Calculated properties

When KRh2As2 (I4/mmm) is calculated with PET-OMat-S (machine-learned potential), the unit-cell volume is 221.6 Å³ and the number of formula units Z is 2.

We ran r2SCAN meta-GGA on BaPtPb (P2<sub>1</sub>3) and found that its cell volume V (Z = 4) is 385.8 Å³.

We ran WC on CsRbMn<sub>2</sub>Br<sub>6</sub> (P-6m2) (remark: not the ground state) and found that its volume of the conventional unit cell is 307.5 Å³ and its number of formula units Z is 1.

We ran PET-OMat-S (machine-learned potential) on LaAlO3 (Imma) and found that its volume of the conventional unit cell is 222.8 Å³ and its number of formula units Z is 4.

When Cd<sub>4</sub>PbS<sub>4</sub>Se (R3m) is calculated with r2SCAN0+SOC, the cell volume (hexagonal axes, 30 atoms) is 826.2 Å³.

When wurtzite-derived BeSiN<sub>2</sub> is calculated with r2SCAN meta-GGA, the volume of the unit cell is 133.3 Å³ and the number of formula units Z is 4.

When tetragonal KCrF<sub>3</sub> is calculated with r2SCAN+U+rVV10, the unit-cell volume is 288.0 Å³ and the number of formula units Z is 4.

We ran DFT (PBEsol) on Ca<sub>3</sub>Mg<sub>2</sub>Al (P4/mmm) and found that its unit cell volume (6 atoms) is 169.3 Å³.

We ran r2SCAN+D4 on Ga<sub>4</sub>PAsSb<sub>2</sub> (Amm2) and found that its unit cell volume (16 atoms) is 394.9 Å³ and its volume per atom is 24.68 Å³.

When VFe<sub>5</sub>Al<sub>2</sub> (R-3m) is calculated with MACE-MPA-0 (machine-learned potential), the unit cell volume (hexagonal axes) is 285.6 Å³ and the number of formula units Z is 3.

When Ge4SSeSn4Te6 (P-1) is calculated with r2SCAN meta-GGA, the volume of the unit cell is 451.5 Å³ and the number of formula units Z is 1.

We ran DFT (PBE) on BiNbO<sub>4</sub> (P2/c) and found that its unit-cell volume is 163.3 Å³ and its number of atoms in the cell is 12.